Within r2SCAN, Al2LaMgPd4 (space group R-3m, No. 166) is found to have a unit cell volume (hexagonal axes) of 429.8 Å³, a number of formula units Z of 3 and a volume per atom of 17.91 Å³.
Within Stillinger-Weber (force field), Cd4HgSe5 (space group I-4m2, No. 119) is found to have a unit-cell volume of 555.5 Å³, a number of atoms in the cell of 20 and a volume per atom of 27.77 Å³.
Within r2SCAN, LiScTe4Tl2Zn (space group R3m, No. 160) is found to have a unit cell volume (hexagonal axes) of 818.6 Å³, a number of atoms in the cell of 27 and a volume per atom of 30.32 Å³.
Within LDA, Ca4Cu3Pd (space group Pmm2, No. 25) is found to have a cell volume V of 173.0 Å³ and a number of atoms in the cell of 8.